DFT results

[DFT (r2SCAN)] U₃Au₄Ga₄ (C2/m): net magnetic moment = 0.00 μB per formula unit
[DFT (r2SCAN)] B2 LuZn (Pm3̄m): net magnetic moment = 0.00 μB per formula unit
[DFT (r2SCAN)] KZr2Ni2BiSb2 (P3m1): net moment = 0.00 μB/formula unit
[DFT (r2SCAN)] gallium ferrite (Pc): net moment per formula unit = 0.00 μB